Simulation summary

1. W₂Rh intermetallic [I4/mmm]: r²SCAN DOS at EF with SOC 0.36 per eV per atom, atomization energy per atom with SOC 6.83 eV/atom
2. CaAu2Ga [P63/mmc]: r²SCAN DOS at EF with SOC 0.37 per eV per atom
3. Y₂Zn₃Sn₃ intermetallic [Pmmm]: r²SCAN DOS at EF with SOC 0.38 per eV per atom
4. Zr₃Pt₄Zn₂ intermetallic [C2/m]: r²SCAN DOS at EF with SOC 0.57 per eV per atom, atomization energy per atom with SOC 5.38 eV/atom
5. Ni₆PdPt₃ intermetallic [P2₁/m]: r²SCAN DOS at EF with SOC 0.93 per eV per atom
6. Ti4Ta2C3As3 [C2/c]: r²SCAN DOS at EF with SOC 0.35 per eV per atom
7. Ba8RhPt3 [R-3m]: r2SCAN+rVV10 DOS at EF with SOC 0.44 per eV per atom
8. ordered LaSb₀.₅As₀.₅ [R-3m]: r2SCAN+rVV10 DOS at EF with SOC 0.08 per eV per atom